Formula & Symmetry & System & Theory & Result \\
\hline
As$_{6}$Ga$_{5}$In & P31m & - & GFN1-xTB (tight binding) & wavenumber of the lowest-lying optical phonon at the Brillouin zone centre (negative if imaginary) 40.40 cm⁻¹ \\
RaMgPH & P3m1 & +1% biaxial strain in the (0001) plane, other dimensions held & r²SCAN+D3(BJ) & wavenumber of the lowest-lying optical phonon at the Brillouin zone centre (negative if imaginary) 122.7 cm⁻¹; average ε$_{∞}$ 6.710; n$_{avg}$ (long-wavelength limit, mean over directions) 2.590; Δn (n$_{e}$ − n$_{o}$) -0.080 \\
9R-BaO$_{3}$Ru & R-3m & under uniaxial strain of +0.8% in the [0001] direction & PBEsol & wavenumber of the lowest-lying optical phonon at the Brillouin zone centre (negative if imaginary) 53.99 cm⁻¹ \\
N$_{2}$O & Pnma & pressure: 1 GPa & r²SCAN+D3(BJ) & wavenumber of the lowest-lying optical phonon at the Brillouin zone centre (negative if imaginary) 32.55 cm⁻¹ \\